crystal, space group, case, theory, remark, result
orthorhombic CsH5N2, "Pnma, orthorhombic", "point defect H_i, in equilibrium with the phases into which the crystal would decompose", r²SCAN with HSE06 band edges, -, energy of formation for net charge +1 with the electron chemical potential at the VBM -2.07 eV; energy of formation for net charge 0 with the electron chemical potential at the VBM 1.55 eV; energy of formation for net charge -1 with the electron chemical potential at the VBM 4.20 eV
hexagonal SeTe2, "P6_3mc, hexagonal", "point defect Cl_Se, in the growth that favours it most", r²SCAN+rVV10 with HSE06 band edges, -, energy of formation for net charge +1 with the electron chemical potential at the VBM -0.28 eV; energy of formation for net charge 0 with the electron chemical potential at the VBM 0.52 eV; energy of formation for net charge -1 with the electron chemical potential at the VBM 1.65 eV
trigonal Bi4In2S9, "P-3c1, trigonal", "point defect Bi_i, in the growth that favours it most", r²SCAN+rVV10 with HSE06 band edges, further charges may be stable, energy of formation for net charge +3 with the electron chemical potential at the VBM -2.09 eV; energy of formation for net charge +1 with the electron chemical potential at the VBM 0.01 eV
monoclinic AgCaLaTe3, "P2_1/m, monoclinic", "point defect Ca_La, in the growth that favours it most", r²SCAN+rVV10 with HSE06 band edges, -, energy of formation for net charge 0 with the electron chemical potential at the VBM 0.96 eV; energy of formation for net charge -1 with the electron chemical potential at the VBM 1.00 eV
cubic Mg2Si, -, "point defect Al_Si, in the growth that favours it most", r²SCAN with HSE06 band edges, -, energy of formation for net charge 0 with the electron chemical potential at the VBM 1.18 eV; energy of formation for net charge -1 with the electron chemical potential at the VBM 1.29 eV
monoclinic Ca2LaNbO6, "Pc, monoclinic", "point defect Li_Ca, site 2a at 0.23 0.25 0.75, in the growth that favours it most", r²SCAN with HSE06 band edges, further charges may be stable, energy of formation for net charge -1 with the electron chemical potential at the VBM 2.59 eV
orthorhombic I4Nb, "Cmc2_1, orthorhombic", "point defect V_Nb, in equilibrium with the phases into which the crystal would decompose", r²SCAN+rVV10 with HSE06 band edges, further charges may be stable, energy of formation for net charge +2 with the electron chemical potential at the VBM 2.27 eV; energy of formation for net charge +1 with the electron chemical potential at the VBM 2.21 eV; energy of formation for net charge 0 with the electron chemical potential at the VBM 2.57 eV; energy of formation for net charge -1 with the electron chemical potential at the VBM 2.86 eV
wurtz-kesterite Ag2CdS4Sn, -, "point defect Er_Cd, in the growth that favours it most", r²SCAN+rVV10 with HSE06 band edges, -, energy of formation for net charge +1 with the electron chemical potential at the VBM 0.14 eV; energy of formation for net charge 0 with the electron chemical potential at the VBM 1.70 eV; energy of formation for net charge -1 with the electron chemical potential at the VBM 3.33 eV
ScSbSe3, P21/m, "interstitial H, in the growth that favours it most", r²SCAN+rVV10 with HSE06 band edges, -, energy of formation for net charge +1 with the electron chemical potential at the VBM 1.26 eV; energy of formation for net charge -1 with the electron chemical potential at the VBM 2.23 eV
LiAlTe2, I-42d, "Mg on Li's site, in the growth that favours it most", r²SCAN+rVV10 with HSE06 band edges, -, energy of formation for net charge +1 with the electron chemical potential at the VBM -1.27 eV; energy of formation for net charge -1 with the electron chemical potential at the VBM 4.06 eV
rhombohedral CsH3Mg, "R-3m, rhombohedral", "point defect V_Cs, site 3a at 0 0 0, in equilibrium with the phases into which the crystal would decompose", r²SCAN with HSE06 band edges, further charges may be stable, energy of formation for net charge 0 with the electron chemical potential at the VBM 2.93 eV; energy of formation for net charge -1 with the electron chemical potential at the VBM 4.03 eV
triclinic O3SiSr, "P-1, triclinic", "point defect O_i, in the growth that favours it most", r²SCAN with HSE06 band edges, -, energy of formation for net charge +1 with the electron chemical potential at the VBM 1.75 eV; energy of formation for net charge 0 with the electron chemical potential at the VBM 2.55 eV; energy of formation for net charge -1 with the electron chemical potential at the VBM 5.25 eV; energy of formation for net charge -2 with the electron chemical potential at the VBM 8.42 eV
triclinic Nb3O24Sc11, "P1, triclinic", "point defect Er_Sc, site 1a at 0.18 0.36 0.88, in the growth that favours it most", r²SCAN with HSE06 band edges, further charges may be stable, energy of formation for net charge 0 with the electron chemical potential at the VBM 0.53 eV
monoclinic LuNbO4, "P2/c, monoclinic", "point defect Zr_Lu, in the growth that favours it most", r²SCAN with HSE06 band edges, further charges may be stable, energy of formation for net charge +1 with the electron chemical potential at the VBM -3.73 eV; energy of formation for net charge 0 with the electron chemical potential at the VBM 0.35 eV
perovskite CaHfS3, -, "point defect Ca_Hf, in the growth that favours it most", r²SCAN with HSE06 band edges, further charges may be stable, energy of formation for net charge 0 with the electron chemical potential at the VBM 3.01 eV; energy of formation for net charge -1 with the electron chemical potential at the VBM 3.02 eV; energy of formation for net charge -2 with the electron chemical potential at the VBM 3.41 eV
monoclinic CdMg2Te3, "Cc, monoclinic", "point defect F_Te, site 4a at 0.37 0.09 0.12, in the growth that favours it most", r²SCAN+rVV10 with HSE06 band edges, -, energy of formation for net charge +1 with the electron chemical potential at the VBM 0.36 eV; energy of formation for net charge -1 with the electron chemical potential at the VBM 3.59 eV; energy of formation for net charge -2 with the electron chemical potential at the VBM 6.74 eV; energy of formation for net charge -3 with the electron chemical potential at the VBM 9.71 eV
orthorhombic Cd2SeTe2Zn, "Cmc2_1, orthorhombic", "point defect V_Cd, in the growth that favours it most", r²SCAN+rVV10 with HSE06 band edges, further charges may be stable, energy of formation for net charge +2 with the electron chemical potential at the VBM 1.53 eV; energy of formation for net charge 0 with the electron chemical potential at the VBM 1.80 eV; energy of formation for net charge -1 with the electron chemical potential at the VBM 2.15 eV; energy of formation for net charge -2 with the electron chemical potential at the VBM 2.88 eV
rocksaline MgMoN2, -, "point defect V_Mg, in the growth that favours it most", r²SCAN with HSE06 band edges, -, energy of formation for net charge 0 with the electron chemical potential at the VBM 1.04 eV; energy of formation for net charge -1 with the electron chemical potential at the VBM 1.06 eV; energy of formation for net charge -2 with the electron chemical potential at the VBM 1.17 eV
zinc blende BeTe, -, "point defect Li_i, in the growth that favours it most", r²SCAN with HSE06 band edges, -, energy of formation for net charge +1 with the electron chemical potential at the VBM -0.04 eV; energy of formation for net charge 0 with the electron chemical potential at the VBM 2.58 eV
NdB3O6, C2/c, "Si on B's site, site 8f at 0.23 0.43 0.08, in the growth that favours it most", r²SCAN with HSE06 band edges, -, energy of formation for net charge +1 with the electron chemical potential at the VBM -2.97 eV; energy of formation for net charge 0 with the electron chemical potential at the VBM 2.47 eV; energy of formation for net charge -1 with the electron chemical potential at the VBM 6.43 eV
zinc-blende GeSi, F-43m, "interstitial H, in the growth that favours it most", r²SCAN with HSE06 band edges, -, energy of formation for net charge +1 with the electron chemical potential at the VBM 1.70 eV; energy of formation for net charge 0 with the electron chemical potential at the VBM 2.45 eV; energy of formation for net charge -1 with the electron chemical potential at the VBM 2.67 eV
Sr2Al2O5, Ima2, "F on O's site, site 8c at 0.14 0.05 0.49, in the growth that favours it most", r²SCAN with HSE06 band edges, further charges may be stable, energy of formation for net charge +1 with the electron chemical potential at the VBM -2.57 eV
tetragonal ordered Hf0.5Ti0.5O2, "I4_1/a, tetragonal", "point defect H_i, in the growth that favours it most", r²SCAN with HSE06 band edges, -, energy of formation for net charge +1 with the electron chemical potential at the VBM -1.91 eV; energy of formation for net charge 0 with the electron chemical potential at the VBM 1.97 eV; energy of formation for net charge -1 with the electron chemical potential at the VBM 6.19 eV
orthorhombic N2OSi2, "Cmc2_1, orthorhombic", "point defect P_N, in the growth that favours it most", r²SCAN with HSE06 band edges, further charges may be stable, energy of formation for net charge +2 with the electron chemical potential at the VBM 1.43 eV; energy of formation for net charge +1 with the electron chemical potential at the VBM 1.27 eV; energy of formation for net charge 0 with the electron chemical potential at the VBM 2.18 eV; energy of formation for net charge -1 with the electron chemical potential at the VBM 8.34 eV; energy of formation for net charge -2 with the electron chemical potential at the VBM 13.76 eV
monoclinic AsCdPSi, "Cc, monoclinic", "point defect H_i, in the growth that favours it most", r²SCAN with HSE06 band edges, -, energy of formation for net charge +1 with the electron chemical potential at the VBM 0.66 eV; energy of formation for net charge -1 with the electron chemical potential at the VBM 2.86 eV
rhombohedral GaInO4Zn, "R3m, rhombohedral", "point defect P_Zn, in the growth that favours it most", r²SCAN with HSE06 band edges, further charges may be stable, energy of formation for net charge +3 with the electron chemical potential at the VBM -7.25 eV
cubic ordered Ga0.25Al0.75P, "P-43m, cubic", "point defect Mg_Al, in the growth that favours it most", r²SCAN with HSE06 band edges, further charges may be stable, energy of formation for net charge +1 with the electron chemical potential at the VBM 2.50 eV; energy of formation for net charge -1 with the electron chemical potential at the VBM 1.86 eV
rhombohedral Cl6LiNb, "R-3, rhombohedral", "point defect Ti_Nb, in the growth that favours it most", r²SCAN+rVV10 with HSE06 band edges, "The perfect crystal gains by a distortion that a defect or a carrier set off in another calculation, so it is probably unstable at 0 K, and these numbers are for the undistorted form", energy of formation for net charge +1 with the electron chemical potential at the VBM 0.85 eV; energy of formation for net charge 0 with the electron chemical potential at the VBM 1.78 eV; energy of formation for net charge -1 with the electron chemical potential at the VBM 2.73 eV
monoclinic K2S2SeTh, "C2/m, monoclinic", "point defect Nb_Th, in the growth that favours it most", r²SCAN+rVV10 with HSE06 band edges, -, energy of formation for net charge +2 with the electron chemical potential at the VBM -0.88 eV; energy of formation for net charge +1 with the electron chemical potential at the VBM -0.50 eV; energy of formation for net charge 0 with the electron chemical potential at the VBM 1.43 eV; energy of formation for net charge -1 with the electron chemical potential at the VBM 4.00 eV; energy of formation for net charge -2 with the electron chemical potential at the VBM 7.29 eV
monoclinic F8Sn3, "P2_1/c, monoclinic", "point defect H_i, in the growth that favours it most", r²SCAN+rVV10 with HSE06 band edges, -, energy of formation for net charge +1 with the electron chemical potential at the VBM -0.72 eV; energy of formation for net charge 0 with the electron chemical potential at the VBM 2.40 eV; energy of formation for net charge -1 with the electron chemical potential at the VBM 4.25 eV
Ba2ZnBi2, Ibam, "Bi vacancy, in the growth that favours it most", r²SCAN+rVV10 with HSE06 band edges, further charges may be stable, energy of formation for net charge +3 with the electron chemical potential at the VBM 2.20 eV; energy of formation for net charge +2 with the electron chemical potential at the VBM 1.75 eV; energy of formation for net charge +1 with the electron chemical potential at the VBM 1.44 eV; energy of formation for net charge 0 with the electron chemical potential at the VBM 1.97 eV
monoclinic AgAsPbS3, "P2_1/c, monoclinic", "point defect H_i, in the growth that favours it most", r²SCAN with HSE06 band edges, -, energy of formation for net charge +1 with the electron chemical potential at the VBM 0.17 eV; energy of formation for net charge 0 with the electron chemical potential at the VBM 1.84 eV; energy of formation for net charge -1 with the electron chemical potential at the VBM 2.86 eV